First-principles data

With DFT (PBE), we obtain for CuIn2 (space group I4/mmm, No. 139) a conventional cell volume of 126.8 Å³, a number of formula units Z of 2 and a volume per atom of 21.14 Å³.
With r2SCAN meta-GGA, we obtain for TaRhCu (space group Cmcm, No. 63) a unit-cell volume of 178.3 Å³ and a number of atoms in the cell of 12.
Calculations on Ti4PdPtNi2Si4 (space group Pm, No. 6) with r2SCAN meta-GGA yield a cell volume (Z = 1) of 185.8 Å³.
Calculations on tetragonal barium metatitanate (space group P4mm, No. 99) with DFT (PBEsol) yield a conventional cell volume of 63.27 Å³ and a number of atoms in the cell of 5.
With BEEF-vdW, we obtain for NbRuFeIn (space group F-43m, No. 216) a cell volume V of 248.5 Å³ and a number of formula units Z of 4.
With HSEsol, we obtain for Mg2MoO5 (space group Cmcm, No. 63) a unit cell volume of 370.5 Å³, a number of atoms in the cell of 32 and a volume per atom of 11.58 Å³.
With DFT (PBE), we obtain for MgTiWB6 (space group R3m, No. 160) a cell volume (hexagonal axes, 27 atoms) of 235.7 Å³.
With PET-OMAD-S (machine-learned potential), we obtain for minium (trilead tetraoxide) a unit cell volume (28 atoms) of 524.2 Å³ and a volume per atom of 18.72 Å³.
Calculations on UCoNi2B2 (space group Cmmm, No. 65) with r2SCAN meta-GGA yield a unit-cell volume (Z = 2) of 131.8 Å³.
With DFT (PBEsol), we obtain for In2NAs (space group R3m, No. 160) a unit cell volume (hexagonal axes, Z = 3) of 255.3 Å³.
Calculations on rutile-type tantalum(IV) oxide with r2SCAN meta-GGA yield a unit-cell volume of 70.57 Å³ and a number of atoms in the cell of 6.
Calculations on La2RuCuI (space group R3m, No. 160) with r2SCAN meta-GGA yield a cell volume (hexagonal axes, Z = 3) of 419.1 Å³.